DFT results

Task: estimate the r2SCAN+U result for Au2NiF8 (space group P21/c, #14) (T = 300 K).
Answer: median mean free path of heat-carrying phonons 16 nm, median speed of heat-carrying phonons 1.5 km s⁻¹ and median relaxation time of heat-carrying phonons 9.5 ps

Q: What does r2SCAN give for Sn2K2O3 (space group I213, #199) (T = 300 K)?
A: The median mean free path of heat-carrying phonons is 22 nm, the median speed of heat-carrying phonons is 1.9 km s⁻¹ and the median relaxation time of heat-carrying phonons is 11 ps.

Task: estimate the r2SCAN result for Sr2CuO2F2 (space group I4/mmm) (at 300 K).
Answer: median mean free path of heat-carrying phonons 20 nm, median speed of heat-carrying phonons 2.9 km s⁻¹ and median relaxation time of heat-carrying phonons 6.8 ps

Task: estimate the r2SCAN result for RuSbO4 (space group I41md, #109) (T = 300 K).
Answer: median mean free path of heat-carrying phonons 110 nm, median speed of heat-carrying phonons 3.8 km s⁻¹ and median relaxation time of heat-carrying phonons 25 ps

Task: estimate the r2SCAN result for Co2VScSb2 (space group Pmn21, #31) (T = 600 K).
Answer: median mean free path of heat-carrying phonons 30 nm, median speed of heat-carrying phonons 2.9 km s⁻¹ and median relaxation time of heat-carrying phonons 8.7 ps

Q: What does r2SCAN+U give for MnSiF6 (space group R-3, #148) (T = 300 K)?
A: The median mean free path of heat-carrying phonons is 19 nm, the median speed of heat-carrying phonons is 3.1 km s⁻¹ and the median relaxation time of heat-carrying phonons is 5.7 ps.

Task: estimate the r2SCAN result for γ-LiBO2 (T = 600 K).
Answer: median mean free path of heat-carrying phonons 23 nm, median speed of heat-carrying phonons 6.1 km s⁻¹ and median relaxation time of heat-carrying phonons 3.2 ps

Q: What does r2SCAN give for A15 Cr (T = 600 K)?
A: The median mean free path of heat-carrying phonons is 39 nm, the median speed of heat-carrying phonons is 3.3 km s⁻¹ and the median relaxation time of heat-carrying phonons is 12 ps.

Task: estimate the r2SCAN result for β-TiAl2O5 (T = 300 K).
Answer: median mean free path of heat-carrying phonons 95 nm, median speed of heat-carrying phonons 4.6 km s⁻¹ and median relaxation time of heat-carrying phonons 19 ps

Task: estimate the r2SCAN result for AlSrGeF (space group P4/nmm, #129) (T = 600 K).
Answer: median mean free path of heat-carrying phonons 6.9 nm, median speed of heat-carrying phonons 2.3 km s⁻¹ and median relaxation time of heat-carrying phonons 3.3 ps

Q: What does r2SCAN give for AlCdCuS3 (space group Cm, #8) (T = 600 K)?
A: The median mean free path of heat-carrying phonons is 70 nm, the median speed of heat-carrying phonons is 2.6 km s⁻¹ and the median relaxation time of heat-carrying phonons is 21 ps.

Task: estimate the r2SCAN+rVV10 result for AlInS3 (space group Cmc21, #36) (T = 300 K).
Answer: median mean free path of heat-carrying phonons 30 nm, median speed of heat-carrying phonons 2.5 km s⁻¹ and median relaxation time of heat-carrying phonons 8.9 ps

Task: estimate the r2SCAN result for Sm3NaGeS7 (space group P63, #173) (T = 600 K).
Answer: median mean free path of heat-carrying phonons 22 nm, median speed of heat-carrying phonons 2.6 km s⁻¹ and median relaxation time of heat-carrying phonons 7.4 ps

Task: estimate the r2SCAN result for Ti2NdLiO6 (space group Pmc21, #26) (T = 300 K).
Answer: median mean free path of heat-carrying phonons 38 nm, median speed of heat-carrying phonons 3.6 km s⁻¹ and median relaxation time of heat-carrying phonons 8.8 ps

Task: estimate the r2SCAN result for MgMnSc4S8 (space group R3m) (at 600 K).
Answer: median mean free path of heat-carrying phonons 32 nm, median speed of heat-carrying phonons 3.0 km s⁻¹ and median relaxation time of heat-carrying phonons 8.8 ps

Task: estimate the r2SCAN result for HfMgLa2O6 (space group P21/c, #14) (T = 300 K).
Answer: median mean free path of heat-carrying phonons 59 nm, median speed of heat-carrying phonons 3.0 km s⁻¹ and median relaxation time of heat-carrying phonons 16 ps